When NaPt2AlO6 [C2/m] is calculated with r2SCAN+rVV10, the density is 7.03 g/cm³, the energy above competing phases is 30 meV/atom and the cohesive energy is 4.95 eV/atom.
When NaLiF₂ [R3m, no. 160] is calculated with r2SCAN+rVV10, the static permittivity is 6.3.